Calculated properties

Sr3In2P4 in C2/c by r²SCAN+rVV10 => electron DOS effective mass 0.73 m_e, NC (300 K) 1.6e+19 per cm³, energy separation between the two lowest conduction bands 0.07 eV, hole effective mass 0.42 m_e, mh* (DOS) 0.45 m_e, effective valence band density of states (300 K) 7.5e+18 per cm³
C10H8F3LiN4O in P-1, #2 by r²SCAN+rVV10 => electron DOS effective mass 14 m_e, NC (300 K) 1.3e+21 per cm³, energy separation between the two lowest conduction bands 0.02 eV, hole effective mass 9.8 m_e, mh* (DOS) 8.1 m_e, effective valence band density of states (300 K) 5.8e+20 per cm³
Na6(SO4)2ClF in Fm-3m by r²SCAN => electron DOS effective mass 0.55 m_e, NC (300 K) 1e+19 per cm³, energy separation between the two lowest conduction bands 3.33 eV, mh* (DOS) 36 m_e, effective valence band density of states (300 K) 5.5e+21 per cm³, energy separation between the two highest valence bands 0.00 eV
C18H8Cl4O2 in C2/c by r²SCAN+rVV10 => electron DOS effective mass 2.5 m_e, NC (300 K) 9.9e+19 per cm³, energy separation between the two lowest conduction bands 0.00 eV, hole effective mass 3.7 m_e, mh* (DOS) 5.2 m_e, effective valence band density of states (300 K) 3e+20 per cm³
RbAg2VBr6 in P1, #1 by r²SCAN+U+rVV10 => electron DOS effective mass 2.6 m_e, NC (300 K) 1e+20 per cm³, energy offset of the next same-spin conduction band 1.18 eV, E_CBM(opposite spin) − E_CBM 1.36 eV, hole effective mass 1.3 m_e, mh* (DOS) 1.7 m_e
Ti(SeO3)2 in R3 by r²SCAN+rVV10 => electron DOS effective mass 12 m_e, NC (300 K) 1e+21 per cm³, energy separation between the two lowest conduction bands 0.10 eV, hole effective mass 1.4 m_e, mh* (DOS) 1.4 m_e, effective valence band density of states (300 K) 4e+19 per cm³
SrMoON2 in Pmc2_1, #26 by r²SCAN => electron DOS effective mass 1.3 m_e, NC (300 K) 3.5e+19 per cm³, energy separation between the two lowest conduction bands 0.74 eV, hole effective mass 1.3 m_e, mh* (DOS) 3.4 m_e, effective valence band density of states (300 K) 1.6e+20 per cm³
Y2MnNpO8 in C2/m, #12 by r²SCAN => electron DOS effective mass 29 m_e, NC (300 K) 3.9e+21 per cm³, energy offset of the next same-spin conduction band 0.03 eV, hole effective mass 5.4 m_e, mh* (DOS) 8.4 m_e, effective valence band density of states (300 K) 6.1e+20 per cm³